{"compound": "In₀.₃₁₂₅Al₀.₆₈₇₅N–GaN heterointerface (substrate: In₀.₃₁₂₅Al₀.₆₈₇₅N(101̄0))", "method": "HSE06 with spin–orbit coupling", "calculated band gap of In₀.₃₁₂₅Al₀.₆₈₇₅N [eV]": 2.994, "calculated band gap of GaN [eV]": 3.043}
{"compound": "Ge–Ge₀.₈₇₅Sn₀.₁₂₅ heterointerface (substrate: Ge(001))", "method": "HSE06 with spin–orbit coupling", "calculated band gap of Ge [eV]": 0.716}